At the HSE level, SrHF (space group F-43m) shows a calculated least direct gap of 6.01 eV.